First-principles data

Task: estimate the r2SCAN meta-GGA result for CoNi3Si8 (Pm-3m).
Answer: λ_ep 0.16, Σλ_ν/λ for the three lowest phonon branches (ν = 1–3) 32 %, superconducting transition temperature 0.00 K, superconducting critical temperature T_c (anisotropic calculation) 0.00 K, Sommerfeld constant γ including the electron-phonon factor (1 + λ) 4.4 mJ/(K² mol of formula units) and density of states at the Fermi level for both spins 0.13 per eV per atom

Task: estimate the r2SCAN meta-GGA result for BiCu2O2(PO4) (Pnma) (at 300 K).
Answer: phonon frequency at which cumulative κ_lat reaches 50% of the total 55 cm^-1 and phonon frequency at which cumulative κ_lat reaches 90% of the total 248 cm^-1

Q: What does r2SCAN+U and PBEsol+U give for InCrF4 (C2/c)?
A: The high-frequency dielectric constant is 4.23, the refractive index n is 2.06, the birefringence magnitude is 0.157, the sub-bandgap reflectance is 0.120, the electronic polarizability is 10.6 Å³ per formula unit and the highest polar LO phonon frequency is 616 cm^-1.

Task: estimate the r2SCAN meta-GGA result for ScCo5Al4 (P4/mmm).
Answer: N(E_F) 0.27 per eV per atom